In experiments on PbS (Fm-3m), the density is 7.5 g/cm³ (300 K) and the cohesive energy is 135.9 kcal/mol, or 2.947 eV per atom (NaCl type). Within r2SCAN, galena (PbS) [Fm-3m] is found to have a density ρ of 7.45 g/cm³, a decomposition energy ΔE_d (compound minus competing phases) of -366 meV/atom and a cohesive energy (E_coh) of 3.54 eV per atom.

Within r2SCAN, PdSnTe [Pbca] is found to have a tellurium 5s occupation number per atom of 1.8, a Te 5s-band center vs. E_F (occupied states) of -11.54 eV, a tellurium 5p occupation number per atom of 4.2 and a Te 5p-band center vs. E_F (occupied states) of -3.12 eV.

Within r2SCAN, SrAu2Ga3 [C2/m, #12] is found to have an ε_2^inter(0.5 eV) of 77, an ε_2^inter(0.75 eV) of 63, an ε_2^inter(1 eV) of 44, an ε_2^inter(1.25 eV) of 34, an ε_2^inter(1.5 eV) of 25 and an ε_2^inter(2 eV) of 16.

Within PBEsol, B2NP [P-4m2, #115] (under biaxial strain of +1.5% in the (110) plane) (remark: without LO-TO splitting) is found to have a highest optical phonon frequency at Γ of 953 cm-1.

Experimentally, TaC (Fm-3m) has a formation enthalpy of -34 kcal/mol (cubic face-centered). Within BEEF-vdW, with its ensemble's spread, rock-salt TaC [Fm-3m] is found to have a ΔH_f of -0.57 eV per atom.

Within r²SCAN+rVV10, P3221 SiO2(10-10) on R-3 CaSnO3(0001) is found to have a minimum interfacial distance of 1.65 angstrom.

CaAl2Si2 [P-3m1, #164] was studied in r²SCAN + SOC (remark: The undoped crystal's own electrons and holes change the coefficient by 10 μV/K or more up to 10²⁰ per cm³ at 300 K, up to 10²⁰ at 600 K and up to 10²¹ at 900 K, and the second set's often at heavier doping and lower temperature too. Those values, of which some even have their sign reversed, hang on the overlap, and on giving electrons and holes the same relaxation time. r2SCAN can close a real gap. HSE06 gives these bands no gap), where its intrinsic Seebeck coefficient along the a axis at 300 K equals -36 μV K⁻¹, its intrinsic Seebeck coefficient along the a axis at 600 K equals -53 μV K⁻¹, its intrinsic Seebeck coefficient along the a axis at 900 K equals -62 μV K⁻¹, its Seebeck coefficient along c at zero doping and T = 300 K equals 37 μV K⁻¹, its Seebeck coefficient along c at zero doping and T = 600 K equals 63 μV K⁻¹ and its Seebeck coefficient along c at zero doping and T = 900 K equals 70 μV K⁻¹.

Within r²SCAN+rVV10, CsPaSe3 [Pm-3m, #221] is found to have a bulk elastic modulus of 59 GPa.

A P_{Ge} center in chalcopyrite ZnGeP2 was studied in r²SCAN with HSE06 band edges, where its transition level ε(+/0) measured from the VBM equals 1.50 eV, its transition level ε(+/0) measured down from the CBM equals 0.39 eV, its transition level ε(0/-) measured from the VBM equals 1.69 eV and its transition level ε(0/-) measured down from the CBM equals 0.20 eV.

Sodium interstitial migration in YOF [R-3m, #166] (rhombohedral, q = +1) was studied in r2SCAN, where its E_mig within the (0 0 1) plane equals 3.35 eV and its upper bound for the barrier height of long-range 3-D migration equals 3.49 eV.

In the lab, MnF2 (rutile, P42/mnm) shows a shear modulus of 30.84 GPa (298 K, Hill average from single-crystal elastic constants, resonance). Within r²SCAN+U+rVV10, MnF2 [Pa-3, #205] is found to have a modulus of elasticity in shear of 39 GPa and a Young's modulus of 105 GPa.

Within r²SCAN+rVV10, Sr2PtGa [R3m] is found to have an EFG V_zz (Ga) of 11.4 ×10²¹ V/m², a Ga-site field-gradient asymmetry parameter of 0.00, a magnitude of e²qQ/h at the Ga site of 47.3 MHz and a highest pure quadrupole resonance frequency of gallium of 23.6 MHz.

Within r²SCAN with HSE06 band edges, a Tb_{Sr} center in Sr2TaN3 [Cmc21, #36] (under the most favorable growth conditions for the defect) (remark: further charges may be stable) is found to have a formation energy ΔE_f with the Fermi level at the center of the bandgap of -0.40 eV.

Cu3CoF8 [P1] was studied in r²SCAN+U shifted to the HSE06 gap, where its optical absorption edge at 1 μm⁻¹ (direct transitions only) equals 2.90 eV, its calculated excess of the optical onset over the energy gap equals 0.01 eV, its optical absorption edge at 10 μm⁻¹ (direct transitions only) equals 3.25 eV, its coefficient of direct absorption for 589 nm light equals 0.00 per μm and its ideal solar cell efficiency for a 0.5 μm thick absorber with direct absorption only equals 5.6 %.

NbRhB3 [Cmcm, #63] was studied in r2SCAN, where its EFG V_zz (Nb) equals 4.29 ×10²¹ V/m², its Nb-site field-gradient asymmetry parameter equals 0.35, its magnitude of e²qQ/h at the Nb site equals 33.2 MHz, its highest pure quadrupole resonance frequency of niobium equals 5.48 MHz, its EFG V_zz (Rh) equals 4.31 ×10²¹ V/m² and its Rh-site field-gradient asymmetry parameter equals 0.05.

Within r2SCAN, Na2AgAlAs2 [Ibam, #72] is found to have a shortest Al–As distance of 2.51 angstrom, a shortest Ag–As distance of 2.78 angstrom and a shortest Na–As distance of 3.01 angstrom.

Within r2SCAN, Y2Ni4GaSn3 [P-4m2, #115] is found to have a ⟨q_Bader⟩(Y) of 1.73 e, a ⟨q_Bader⟩(Ni) of -0.67 e, a ⟨q_Bader⟩(Ga) of -0.09 e and a ⟨q_Bader⟩(Sn) of -0.24 e.

Within r2SCAN, Mg2PtBi [P4/mmm, #123] is found to have an unscreened plasma energy of the conduction electrons of 7.69 eV, a smallest eigenvalue of the unscreened plasma frequency tensor of 6.53 eV, an energy of the lowest plasmon mode of 12.05 eV, a −Re(ε)/Im(ε) at a wavelength of 633 nm of 1.5, a solar absorptivity of the opaque material of 20 % and a visible light transmission (VLT) through a 10 nm film of 31 %.

Within r2SCAN, Pt12AlSn3 [P4/mmm] is found to have a modulus of elasticity in shear of 74.1 GPa, a Young's modulus of 201 GPa, a Poisson's ratio ν of 0.35, a density ρ of 17.8 g/cm³, a B of 227 GPa and an A^U of 0.12.

Within r²SCAN+rVV10, Cs3La2YTe6 [C2/m, #12] is found to have a volume per atom of 41.5 Å³/atom.

ScMoCrMn3 [P63mc, #186] was studied in r2SCAN, where its bulk elastic modulus equals 86 GPa.

Within HSE06, ZrTi2C3 [P-3m1, #164] is found to have a calculated VBM–CBM gap of 0.00 eV.

IrRhSi2 [P21/m, #11] (under biaxial strain of +1% in the (010) plane) was studied in SCAN (remark: doubtful: the average over energy may be far from the value at the Fermi level itself, and can even change the other way), where its density of states within about 0.2 eV of the Fermi energy equals 0.299 states/eV per atom.

Within BEEF-vdW, Eu2Pd3 [Immm] is found to have a ΔH_f of -0.71 eV per atom.